Calculated properties

Crystal, Space group, Theory, off-diagonal share of the phonon thermal conductivity at room temperature in an r2SCAN+U BTE calculation [%], Ratio of maximum to minimum directional lattice thermal conductivity at room temperature from the Boltzmann transport equation with r2SCAN+U, r2SCAN+U BTE phonon thermal conductivity κph in the direction of poorest heat conduction at room temperature [W/(m K)], Average phonon linewidth-to-frequency ratio at room temperature from the Boltzmann transport equation with r2SCAN+U [%], "Isotropically averaged lattice contribution to the thermal conductivity at room temperature (DFT+U, r2SCAN functional) [W/(m K)]"
CaLiP, Pnma, Boltzmann equation in r2SCAN+U, 4.00, 1.66, 3.48, 1.50, 4.69